DFT results

RbCuO2 in Cmcm, absolute temperature 300 K by DFT-r2SCAN -> median mean free path of heat-carrying phonons 7.3 nm, median group velocity of heat-carrying phonons 3.5 km s⁻¹, median lifetime of heat-carrying phonons 1.7 ps
MnNi2Pd8 in C2/m by r²SCAN + spin-orbit coupling -> MCA constant 0.25 MJ/m³, magnetocrystalline anisotropy energy 0.083 meV per magnetic atom, magnetocrystalline anisotropy field μ₀H_A 0.99 T, hardness parameter κ 0.88, theoretical maximum energy product 82 kJ/m³, spin part of the magnetisation 0.64 T
Y2RhGeSi in C2/m by DFT-r2SCAN -> mean Bader atomic volume of yttrium 16.2 Å^3, mean Bader atomic volume of rhodium 21.8 Å^3, mean Bader atomic volume of germanium 28.2 Å^3, mean Bader atomic volume of silicon 17.7 Å^3
ErNiB4 in I4/mmm by DFT-r2SCAN -> unscreened Drude plasma frequency ħω_p 2.83 eV, lowest plasmon energy 19.96 eV, absorptance averaged over the solar spectrum in the opaque limit 49 %, T_vis of a 10 nm film 29 %, bandwidth of hyperbolic dispersion 0.00 eV, average interband ε₂ between 800 and 2500 nm 29